DFT results

Formula, Space group, experiment, Functional, Result
LiMn₂O₂(AsO₄), P1̄, -, r2SCAN+U, calculated minimum direct band gap 1.60 eV
CuAu-ordered CuAlSe₂, -, CuAlSe2 (I-42d): band gap 2.7 eV, hybrid DFT (HSE06), calculated minimum direct band gap 1.91 eV
Li3In2I5, C2/m, -, r2SCAN+rVV10, calculated minimum direct band gap 2.65 eV
LiCaAgC₄, Cm, -, hybrid DFT (HSE06), calculated minimum direct band gap 3.56 eV
LiNbWO6, P-421m, -, hybrid DFT (HSE06), calculated minimum direct band gap 4.01 eV; ρ 6.21 g/cc
LiI, P6₃/mmc, LiI (Fm-3m): band gap 6.0 eV, hybrid DFT (HSE06), calculated minimum direct band gap 5.36 eV
CsReBr₄, P4/mmm, -, DFT (r2SCAN), calculated minimum direct band gap 1.67 eV
CdMo₃S₄, P1, -, hybrid DFT (HSE06), calculated minimum direct band gap 1.79 eV